r2SCAN meta-GGA predicts that orthorhombic Nb3Zr (Cmcm) has a net moment of 0.00 μB/atom.
r2SCAN+U gives tetragonal CrF6LiPd (P42nm) a spin polarisation of a current along its best direction of 0.0 %, a largest altermagnetic splitting of 0.00 eV, a mean altermagnetic splitting of 0.000 eV and a lead of the best altermagnetic order over the best other of -2.3 meV per magnetic atom.
r2SCAN meta-GGA predicts that tetragonal As3Mg4NaO12 (I-42d) has a density of 4.01 g/cm³, an energy above competing phases of -25 meV/atom and a cohesive energy of 4.75 eV/atom.
r2SCAN+rVV10 gives tetragonal Au4Cs6H18Pd (I4/mmm) a calculated least direct gap of 3.05 eV.
r2SCAN, averaged at 300 K gives triclinic ordered SrGa1.25Al0.75O4 (P1) a mean hole mass of 11.96 mₑ.
HSE06 hybrid DFT gives tetragonal AlCuSe4Si (I-4) a net moment of 0.00 μB/atom.
r2SCAN meta-GGA gives cubic BiCs2F6 (Fm-3m) a density of 4.81 g/cm³ and a cohesive energy of 3.61 eV/atom.
GGA-PBEsol gives LiTiO2 (I41/amd) a density of states within about 0.2 eV of the Fermi level of 0.295 states/eV per atom, a shear modulus (Hill average) of 136.2 GPa, a Young's modulus (Hill average) of 328.5 GPa, an elastic constant C11 of 474.9 GPa, an elastic constant C12 of 97.91 GPa and an elastic constant C13 of 65.72 GPa.
r2SCAN meta-GGA gives trigonal barium perrhenate (P-3m1) a static permittivity of 5.8.
HSE06 hybrid DFT gives cubic BiKO6SrZr (F-43m) a calculated least direct gap of 3.33 eV, a calculated band gap with spin-orbit coupling of 3.33 eV, a density of 6.14 g/cm³ and an energy above competing phases of 25 meV/atom.
r2SCANh predicts that hexagonal Bi2Li4Sr (P63/mmc) has a calculated band gap of 1.19 eV.
r2SCAN+rVV10 predicts that monoclinic ILaO4 (P21/c) has a volume of 15.4 Å³/atom.